{"formula": "SiS", "sg": "Pnma", "xc": "optB86b-vdW", "decomposition energy (negative if stable) [meV atom⁻¹]": 205, "density of states at the Fermi level [per eV per atom]": 0.03}
{"formula": "hexagonal HfSc₂N", "sg": "No. 194", "xc": "r2SCAN", "decomposition energy (negative if stable) [meV atom⁻¹]": 43, "cohesive energy [eV per atom]": 5.86, "density of states at the Fermi level [per eV per atom]": 0.55}
{"formula": "Pt5Hf4GeS20", "sg": "C2/m", "xc": "r2SCAN+rVV10", "decomposition energy (negative if stable) [meV atom⁻¹]": 33}
{"formula": "orthorhombic PdRhW", "sg": "No. 44", "xc": "r2SCAN", "remark": "with spin-orbit coupling", "decomposition energy (negative if stable) [meV atom⁻¹]": 51}
{"formula": "tetragonal SnBiO₂Br", "sg": "No. 107", "xc": "HSE06+D3", "remark": "with spin-orbit coupling", "decomposition energy (negative if stable) [meV atom⁻¹]": 111}
{"formula": "Ta4Ir5Ga", "sg": "P2/m", "xc": "r2SCAN", "remark": "with spin-orbit coupling", "decomposition energy (negative if stable) [meV atom⁻¹]": 75}
{"formula": "monoclinic PtIr₂RuW", "sg": "No. 12", "xc": "r2SCAN", "decomposition energy (negative if stable) [meV atom⁻¹]": 23, "density of states at the Fermi level [per eV per atom]": 0.64}
{"formula": "orthorhombic BeAg₁₁Mg₄", "sg": "No. 38", "xc": "r2SCAN", "decomposition energy (negative if stable) [meV atom⁻¹]": 64, "cohesive energy [eV per atom]": 2.70, "density of states at the Fermi level [per eV per atom]": 0.27}
{"formula": "hexagonal Nb₃Zr₁₃N₁₆", "sg": "No. 187", "xc": "r2SCAN", "decomposition energy (negative if stable) [meV atom⁻¹]": 49, "density of states at the Fermi level [per eV per atom]": 0.21}